Calculated properties

Q: What does PBE+D3(BJ) give for hexagonal tungsten disulfide (WS2) in P63/mmc, no. 194?
A: The unit cell volume is 104.6 Å³ and the number of formula units Z is 2.

Task: estimate the PET-OMat-S (machine-learned potential) result for rhombohedral hexalithium uranate (Li6UO6) in R-3m, no. 166.
Answer: unit cell volume (hexagonal axes, 39 atoms) 457.4 Å³

Task: estimate the DFT (r2SCAN) result for Nb4MoSi in Cmmm.
Answer: unit cell volume 201.1 Å³ and number of formula units Z 2

Task: estimate the DFT (PBEsol) result for tetragonal SrCuCrAs2 in I-4m2, no. 119.
Answer: unit cell volume 194.4 Å³ and number of formula units Z 2

Q: What does DFT (r2SCAN) give for triclinic Sr2Ru3O10 in P-1, no. 2?
A: The unit cell volume is 199.0 Å³ and the number of atoms in the cell is 15.

Q: What does DFT (PBEsol) give for ZnHgO2 in R-3m?
A: The unit cell volume (hexagonal axes) is 160.0 Å³, the number of formula units Z is 3 and the volume per atom is 13.34 Å³.

Q: What does hybrid DFT (HSE06) give for orthorhombic YGeNO2 in I212121, no. 24?
A: The unit cell volume (Z = 4) is 215.1 Å³.

Q: What does PET-OMAD-S (machine-learned potential) give for trigonal Cd3MgS3Te in P3m1, no. 156?
A: The unit cell volume (8 atoms) is 210.7 Å³.

Q: What does PET-MAD-S 1.6 (machine-learned potential) give for tetragonal AgTaW2Mo4 in P4/mmm, no. 123?
A: The unit cell volume (Z = 1) is 129.2 Å³ and the volume per atom is 16.15 Å³.

Q: What does r2SCAN+U give for tetragonal CuNi3O4 in I4/mcm, no. 140?
A: The unit cell volume (32 atoms) is 295.7 Å³.

Task: estimate the DFT (r2SCAN) result for tetragonal Ni4Pd5 in I4/mmm, no. 139.
Answer: unit cell volume 237.2 Å³ and number of formula units Z 2

Task: estimate the PET-OMat-S (machine-learned potential) result for hexagonal Re3Mn3Pt2 in P-6m2, no. 187.
Answer: unit cell volume 108.7 Å³ and number of atoms in the cell 8

Task: estimate the HSE06+D3 result for zinc-blende ZnS in F-43m.
Answer: unit cell volume (Z = 4) 153.9 Å³ and volume per atom 19.24 Å³

Task: estimate the DFT (PBEsol) result for NbTa3CN3 in P3m1.
Answer: unit cell volume 86.24 Å³, number of formula units Z 1 and volume per atom 10.78 Å³

Task: estimate the DFT (PBEsol) result for monoclinic NaCoNi2O6 in C2/m, no. 12.
Answer: unit cell volume 226.4 Å³ and number of atoms in the cell 20

Task: estimate the DFT (r2SCAN) result for tetragonal Li7TbCd2 in P4/mmm, no. 123.
Answer: unit cell volume (10 atoms) 212.2 Å³

Task: estimate the DFT-LDA result for rhombohedral germanium monosulfide (GeS) in R3m, no. 160.
Answer: unit cell volume (hexagonal axes) 112.0 Å³ and number of formula units Z 3

Q: What does DFT (PBEsol) give for rhombohedral In4Al4SbAs7 in R3m, no. 160?
A: The unit cell volume (hexagonal axes) is 1255 Å³, the number of formula units Z is 3 and the volume per atom is 26.15 Å³.

Task: estimate the r2SCAN+D4 result for orthorhombic mercury selenide (HgSe) in Pnma, no. 62.
Answer: unit cell volume 224.2 Å³, number of formula units Z 4 and volume per atom 28.03 Å³

Q: What does DFT (PBE) give for hexagonal CuSc2PbO6 in P-6m2, no. 187?
A: The unit cell volume is 128.5 Å³ and the number of formula units Z is 1.

Q: What does PET-MAD-S 1.6 (machine-learned potential) give for tetragonal Cd2SSe in P-4m2, no. 115?
A: The unit cell volume is 108.1 Å³ and the number of formula units Z is 1.

Task: estimate the EAM (force field) result for trigonal TaCoMo in P3m1, no. 156.
Answer: unit cell volume (Z = 1) 45.51 Å³

Q: What does PET-OMat-S (machine-learned potential) give for orthorhombic PtPdSi2 in Pmn21, no. 31?
A: The unit cell volume (8 atoms) is 121.7 Å³ and the volume per atom is 15.21 Å³.

Q: What does r2SCAN+D4 give for monoclinic Ga6Te4SeS in Cm, no. 8?
A: The unit cell volume is 681.5 Å³ and the number of atoms in the cell is 24.

Q: What does GAM give for triclinic Mg6Se2TeS3 in P1, no. 1?
A: The unit cell volume (Z = 1) is 314.7 Å³.

Q: What does MACE-MPA-0 (machine-learned potential) give for orthorhombic Sr2ZrTiO6 in Pmm2, no. 25?
A: The unit cell volume is 138.0 Å³ and the number of formula units Z is 1.

Q: What does DFT (r2SCAN) give for orthorhombic lanthanum tristannide (LaSn3) in Cmcm, no. 63?
A: The unit cell volume is 473.3 Å³, the number of atoms in the cell is 16 and the volume per atom is 29.58 Å³.

Q: What does DFT (PBE) give for monoclinic In3BP2As2 in Pm, no. 6?
A: The unit cell volume (8 atoms) is 192.2 Å³.

Task: estimate the DFT-LDA result for trigonal TaSeS in P3m1, no. 156.
Answer: unit cell volume 57.42 Å³ and number of formula units Z 1

Q: What does r2SCAN+SOC give for tetragonal TiMoN in P4/nmm, no. 129?
A: The unit cell volume (Z = 2) is 70.73 Å³.

Q: What does PET-OMat-S (machine-learned potential) give for cubic Ag3Sn in Fm-3m, no. 225?
A: The unit cell volume is 314.9 Å³ and the number of atoms in the cell is 16.

Q: What does DFT (PBEsol) give for hexagonal AgBa3N in P63/mmc, no. 194?
A: The unit cell volume is 324.7 Å³, the number of atoms in the cell is 10 and the volume per atom is 32.47 Å³.